Calculated properties

trigonal CaAl2Si2 (space group P-3m1, no. 164) by PET-OMAD-S (machine-learned potential) → minimum optical phonon frequency ω_min at the Γ point (imaginary modes negative) 120.2 cm⁻¹, isotropically averaged linear thermal expansion coefficient (TEC) at 300 K 8.005 ppm/K, basal-plane linear expansion coefficient α⊥ at 300 K 8.279 ppm/K, linear thermal expansivity along c at 300 K 7.457 ppm/K, mean Gruneisen parameter ⟨γ⟩ (300 K) 0.767, heat capacity at constant pressure (300 K) 111.05 J/(mol K)
β-lithium aluminide (LiAl) (space group Fd-3m, no. 227) by DFT-PBEsol → minimum optical phonon frequency ω_min at the Γ point (imaginary modes negative) 272.5 cm⁻¹, isotropically averaged linear thermal expansion coefficient (TEC) at 300 K 20.52 ppm/K, mean Gruneisen parameter ⟨γ⟩ (300 K) 1.341, heat capacity at constant pressure (300 K) 44.62 J/(mol K), entropy S at T = 298.15 K 45.62 J/(mol K); vs experiment: standard entropy 46.9 J/(mol K) (298 K)